According to GGA-PBEsol, lanthanum hafnium oxide (#36) has a conventional cell volume (44 atoms) of 627.8 Å³ and a volume per atom of 14.27 Å³. At the r2SCAN+rVV10 level, monoclinic Li2MnO3 shows a conventional cell volume (24 atoms) of 194.2 Å³. According to r²SCAN, In2Sn (#139) has a conventional cell volume (Z = 2) of 160.7 Å³. At the LDA level, ZnGa7 (#225) shows a conventional cell volume (Z = 4) of 536.1 Å³. At the SevenNet-0 (machine-learned potential) level, CoCuInSb (#10) shows a conventional cell volume of 144.9 Å³, a number of atoms in the cell of 8 and a volume per atom of 18.11 Å³. At the GGA-PBE level, Al2PAs (#115) shows a conventional cell volume of 88.61 Å³ and a number of formula units Z of 1. According to r²SCAN, K2BaNb2O7 (#139) has a conventional cell volume (Z = 2) of 354.2 Å³. At the r²SCAN level, FeSc15O24 (#148) shows a conventional cell volume (hexagonal axes) of 1416 Å³ and a number of formula units Z of 3. At the r²SCAN level, ScPd2Sb (#139) shows a conventional cell volume (Z = 2) of 141.6 Å³. According to r2SCAN+U, VSiO3 (#148) has a conventional cell volume (hexagonal axes) of 274.5 Å³ and a number of atoms in the cell of 30. According to HSE, Cu3Ga (Pm-3m) has a conventional cell volume of 50.39 Å³ and a number of atoms in the cell of 4. According to r²SCAN, BeZnSe2 (P-4m2) has a conventional cell volume (Z = 1) of 79.54 Å³. According to r²SCAN, Mg2HfNi2 (#107) has a conventional cell volume (30 atoms) of 495.0 Å³. At the MACE-MPA-0 (machine-learned potential) level, In5GaAs6 (#8) shows a conventional cell volume (24 atoms) of 689.4 Å³ and a volume per atom of 28.73 Å³. At the r²SCAN level, zinc-blende CdSe (F-43m) shows a conventional cell volume of 231.8 Å³, a number of atoms in the cell of 8 and a volume per atom of 28.98 Å³. According to MACE-MPA-0 (machine-learned potential), molybdenum hemicarbide (#58) has a conventional cell volume of 74.08 Å³ and a number of atoms in the cell of 6. At the PBE+D3(BJ) level, rocksalt zinc(II) oxide (#225) shows a conventional cell volume of 78.97 Å³ and a number of atoms in the cell of 8. At the r2SCAN+rVV10 level, InGaTe2 (P4/mmm) shows a conventional cell volume of 110.2 Å³ and a number of formula units Z of 1. According to PET-OMat-S (machine-learned potential), La4AuBr5 (#12) has a conventional cell volume of 704.3 Å³, a number of atoms in the cell of 20 and a volume per atom of 35.22 Å³. At the PET-OMAD-S (machine-learned potential) level, CaRh2P2 (I4/mmm) shows a conventional cell volume of 152.6 Å³ and a number of formula units Z of 2. According to r2SCAN+D4, C3H6PN (#11) has a conventional cell volume (Z = 2) of 262.9 Å³ and a volume per atom of 11.95 Å³. According to PW91, CdZnS2 (R3m) has a conventional cell volume (hexagonal axes) of 279.0 Å³, a number of atoms in the cell of 12 and a volume per atom of 23.25 Å³. At the PET-OMAD-S (machine-learned potential) level, rocksalt zinc(II) selenide shows a conventional cell volume of 146.5 Å³ and a number of atoms in the cell of 8. At the rev-vdW-DF2 level, Nb7PdSe (#129) shows a conventional cell volume (Z = 2) of 321.8 Å³.